First-principles data

We ran r2SCAN+U on SrLaCrO4 (#107) and found that its constant-volume specific heat capacity at 298 K is 0.415 J/(g K).
When Cs3KPb4 (#63) is calculated with r2SCAN, the hull distance is 23 meV per atom, the cohesive energy Ec is 2.14 eV/atom, the ρ_calc is 5.35 g/cm^3 and the formation energy per atom including spin-orbit coupling is -0.399 eV/atom.
We ran r2SCAN on RbCa6Nb16O32 (#3) and found that its V/N is 13.6 Å3/atom.
When TiGe2O6 (#15) is calculated with r2SCAN, the Fröhlich effective mass for holes is 3.3 mₑ and the me* (Fröhlich model) is 2.2 mₑ.
When magnesium on the tin site in ZnIn2SnO6 (#146) is calculated with r2SCAN, against HSE06's band edges, the acceptor level above the VBM is 1.50 eV and the distance of the deepest charge transition level from the closer band edge is 1.47 eV.
We ran a dielectric-dependent hybrid + SOC on the Ca0.5Pb0.5Zr0.25Ge0.75O3/AgNbO3 heterojunction, (001) orientation, at the in-plane lattice constant of Ca0.5Pb0.5Zr0.25Ge0.75O3 (remark: this method failed a lab check: barrier for electrons) and found that its conduction band lineup (AgNbO3 measured from Ca0.5Pb0.5Zr0.25Ge0.75O3) is -1.670 eV.
When monolayer PtS2 on Hf(0001) is calculated with r2SCAN+rVV10 (remark: the sheet didn't stay whole), the unrelaxed interfacial cleavage energy is 5.30 J/m^2, the monolayer–substrate separation is 1.91 Å, the contact work function is 4.57 eV and the vacuum level shift on adding the 2D layer is 0.815 eV.
We ran HSE06 on LiZr2RhIrCuSn2 (#160) and found that its calculated band-gap energy is 0.68 eV.
We ran r2SCAN on K3SiH7 (#12) and found that its shortest Si–H bond length is 1.60 Å and its shortest K–H bond length is 2.57 Å.
When TlMgF5 (#15) is calculated with r2SCAN, the shortest Mg–F bond length is 1.96 Å and the shortest Tl–F bond length is 2.07 Å.
We ran LDA on the (010) La2YIn3Te6 surface (#12) (6.7 Å film) (remark: doubtful: it includes the strain energy of another functional's geometry) and found that its E_surf is 0.67 J/m^2.
We ran r2SCAN on ZnInGaHfN4 (#6) (remark: without LO-TO splitting) and found that its ω_max(Γ) is 724 cm-1.